DFT results

## Ra5Nb4O15 (space group P-3m1, #164)
HSE06 results
calculated Eg: 4.14 eV

## Ir2Rh2Cu (space group Cm, #8)
HSE06 results
calculated Eg: 0.00 eV